Within LDA, Te substituting for Fe in rhombohedral BiFeO3 (space group R3c) (1 in 8) (remark: doubtful: the moment doesn't fit the electron count, so bands are partly filled on this k-mesh) is found to have a net spin moment of the cell of 4.274 μB and a largest spin moment on one atom of 3.556 μB. Gallium-site mercury (site 1 of 2) in ordered In0.375Ga0.25Al0.375P (space group Cm) (1 in 4) was studied in r2SCAN+D3(BJ) (remark: doubtful: the moment doesn't fit the electron count, so bands are partly filled on this k-mesh), where its net spin moment of the cell equals 0.555 μB and its largest spin moment on one atom equals 0.138 μB. Within mBJ, a neutral vacant arsenic site (site 4 of 7) in ordered Ga0.625Al0.375As0.875Sb0.125 (space group Pm) (32-atom cell) (remark: doubtful) is found to have a net spin moment of the cell of 0.000 μB and a largest spin moment on one atom of 0.000 μB. Within AM05+U, oxygen-site sulfur (site 2 of 5) in Y2VO5 (space group C2/c) (1 in 20) is found to have a net spin moment of the cell of 4 μB and a largest spin moment on one atom of 0.963 μB. Within GGA-PBEsol, neutral antisite arsenic on the beryllium sublattice in SrBeAsH (space group P4/nmm) (32-atom cell) (remark: doubtful) is found to have a net spin moment of the cell of 0.160 μB and a largest spin moment on one atom of 0.015 μB. Within LDA, Al substituting for N in CuBC4N4 (space group P-43m) (1 in 16) is found to have a net spin moment of the cell of 2 μB and a largest spin moment on one atom of 0.744 μB. Scandium-site platinum in zircon-type ScVO4 (1 in 6) was studied in r²SCAN, where its net spin moment of the cell equals 1 μB and its largest spin moment on one atom equals 0.561 μB. Copper-site tellurium in chalcopyrite CuGaS2 (1 in 8) was studied in r2SCAN+rVV10, where its net spin moment of the cell equals 1 μB and its largest spin moment on one atom equals 0.222 μB.